Computed values

SrPdAgSi₂ [I4̄m2, tetragonal] was studied in r²SCAN, where its interband ε2 at 3 eV equals 7.2 and its interband ε2 at 5 eV equals 6.4. RbInTe [Cmcm, orthorhombic] was studied in r2SCAN+rVV10, where its interband ε2 at 3 eV equals 6.2 and its interband ε2 at 5 eV equals 5.9. Within r²SCAN, Sc₃Zn₂In₃ [P6̄2m, hexagonal] is found to have an interband ε2 at 0.5 eV of 50, an interband ε2 at 0.75 eV of 34, an interband ε2 at 1 eV of 35, an interband ε2 at 1.25 eV of 31, an interband ε2 at 1.5 eV of 24 and an interband ε2 at 2 eV of 19. ordered CaIn₀.₅Ga₁.₅Al₂ [P4̄m2, tetragonal] was studied in r²SCAN, where its interband ε2 at 0.5 eV equals 35, its interband ε2 at 0.75 eV equals 23, its interband ε2 at 1 eV equals 20, its interband ε2 at 1.25 eV equals 20, its interband ε2 at 1.5 eV equals 22 and its interband ε2 at 2 eV equals 32. Ni₂ZnIn₂ [P3̄m1, trigonal] was studied in r²SCAN, where its interband ε2 at 0.5 eV equals 32, its interband ε2 at 0.75 eV equals 13, its interband ε2 at 1 eV equals 11, its interband ε2 at 1.25 eV equals 18, its interband ε2 at 1.5 eV equals 14 and its interband ε2 at 2 eV equals 15. Within r²SCAN, BiHfSnO₆ [P4₂nm, tetragonal] is found to have an interband ε2 at 0.5 eV of 0.67, an interband ε2 at 0.75 eV of 0.01, an interband ε2 at 1 eV of 0.00, an interband ε2 at 1.25 eV of 0.00, an interband ε2 at 1.5 eV of 0.06 and an interband ε2 at 2 eV of 2.2. Within r2SCAN+rVV10, YSnTe₃ [C2/m, monoclinic] is found to have an interband ε2 at 3 eV of 15 and an interband ε2 at 5 eV of 8.3. Within r²SCAN, Rh₃PdZn₄ [I4/mmm, tetragonal] is found to have an interband ε2 at 0.5 eV of 51, an interband ε2 at 0.75 eV of 23, an interband ε2 at 1 eV of 18, an interband ε2 at 1.25 eV of 15, an interband ε2 at 1.5 eV of 14 and an interband ε2 at 2 eV of 16.